{"formula": "wurtzite indium monoantimonide", "xc": "r²SCAN", "volume of the conventional unit cell [Å³]": 141.0, "number of atoms in the cell": 4, "volume per atom [Å³]": 35.24}
{"formula": "Mn3Ca2O8", "sg": "C2/m, No. 12", "xc": "HSE06", "cell volume V (Z = 2) [Å³]": 296.9}